orthorhombic Sr₂HfSe₄ (Pbam, orthorhombic) by r²SCAN+D3(BJ) => hole mass (harmonic mean over directions) 0.501 m_e
monoclinic In₂SiGeO₇ (P2₁, monoclinic) by DFT-r2SCAN (remark: doubtful) => hole mass (harmonic mean over directions) 2.104 m_e